ScAu2Si2 (space group I4/mmm, tetragonal) by vdW-DF-C09 -> unit-cell volume 175.9 Å³, number of atoms in the cell 10
TaSi2 (tantalum disilicide) (space group Cmcm, orthorhombic) by r2SCAN meta-GGA -> unit cell volume 179.1 Å³, number of formula units Z 4, volume per atom 14.92 Å³
HfZrLiZn (space group P4mm, tetragonal) by r2SCAN+SOC -> unit cell volume 72.53 Å³, number of atoms in the cell 4
Rh2Ge (space group Pnma, orthorhombic) by r2SCAN meta-GGA -> unit cell volume 166.9 Å³, number of formula units Z 4
NaFe(TeO3)(OH)2 (space group Ima2, orthorhombic) by r2SCAN+U -> volume of the unit cell 492.4 Å³, number of formula units Z 4
TlHg2SbF6 (space group P-31m) by r2SCAN+rVV10 -> conventional cell volume 199.8 Å³, number of formula units Z 1
As2O5 (space group P212121) by vdW-DF-cx -> unit cell volume (28 atoms) 344.7 Å³, volume per atom 12.31 Å³
La3Au2Ga2 (space group C2/m) by DFT (PBEsol) -> volume of the conventional unit cell (14 atoms) 358.5 Å³, volume per atom 25.60 Å³
TbCu3Te3 (space group R-3, rhombohedral) by r2SCAN+rVV10 -> cell volume V (hexagonal axes, 42 atoms) 982.8 Å³, volume per atom 23.40 Å³
Bi2S6O21 (space group P-1, triclinic) by r2SCANh -> cell volume V (Z = 2) 778.9 Å³
SbBN2 (space group P3m1) by rev-vdW-DF2 -> unit cell volume 156.4 Å³, number of formula units Z 3
CdCr2TiO6 (space group R3) by HSE06 hybrid DFT -> conventional cell volume (hexagonal axes) 315.5 Å³, number of formula units Z 3
CaZnIn (space group C2/m, monoclinic) by HSE06 hybrid DFT -> cell volume V (Z = 4) 292.1 Å³
W2P3 (space group P-6m2, hexagonal) by r2SCAN meta-GGA -> cell volume 78.27 Å³, number of atoms in the cell 5, volume per atom 15.65 Å³
Li2AuP (space group F-43m, cubic) by r2SCAN meta-GGA -> unit-cell volume (16 atoms) 225.3 Å³
Mn2Ga2AlIn (space group Amm2) by r2SCAN meta-GGA (remark: doubtful) -> cell volume V 212.2 Å³, number of formula units Z 2, volume per atom 17.68 Å³
Pd3Ni3GeSi2 (space group P-6, hexagonal) by DFT (PBE) -> cell volume (9 atoms) 118.0 Å³
Fe4Ni3 (space group P-1, triclinic) by r2SCAN meta-GGA -> conventional cell volume 157.6 Å³, number of formula units Z 2, volume per atom 11.26 Å³
ilmenite-type manganese metastannate (space group R-3, rhombohedral) by SevenNet-l3i5 (machine-learned potential) (remark: not the ground state) -> volume of the conventional unit cell (hexagonal axes) 377.1 Å³, number of atoms in the cell 30
Nb2S5 (space group I4/mmm) by DFT (PBE) -> cell volume V (14 atoms) 483.6 Å³
Mg2PbAsBr3 (space group P4/mmm, tetragonal) by DFT (PBE) -> cell volume V (7 atoms) 202.5 Å³
YGa2AlN4 (space group P2/m) by r2SCAN+rVV10 -> unit cell volume 84.12 Å³, number of formula units Z 1
RbLiAl2Se4 (space group Pma2, orthorhombic) by HSEsol -> cell volume 452.6 Å³, number of formula units Z 2
RuAsSe (space group P21/c, monoclinic) by r2SCAN meta-GGA -> unit-cell volume 211.9 Å³, number of formula units Z 4
GaAl2N3 (space group Cmc21) by r2SCAN-L -> unit cell volume 257.7 Å³, number of atoms in the cell 24
La3LuO6 (space group Cm, monoclinic) by MACE-MPA-0 (machine-learned potential) -> volume of the unit cell (20 atoms) 316.4 Å³
HgTe (space group F-43m) by SevenNet-l3i5 (machine-learned potential) -> cell volume V 295.5 Å³, number of formula units Z 4
CaPbHf2O6 (space group Pmm2, orthorhombic) by BLYP -> cell volume 148.2 Å³, number of atoms in the cell 10
MoFe3 (space group Cmcm, orthorhombic) by EAM (force field) -> unit-cell volume (Z = 4) 201.5 Å³, volume per atom 12.60 Å³
RbLaO2 (space group R-3m, rhombohedral) by DFT-LDA -> cell volume V (hexagonal axes, 12 atoms) 224.3 Å³
BiCu15CdZn8Ge7S32 (space group P1) by r2SCANh -> cell volume V 1224 Å³, number of formula units Z 1
WTeCl4 (space group P-1, triclinic) by HSE06+D3(BJ) -> volume of the conventional unit cell 314.1 Å³, number of formula units Z 2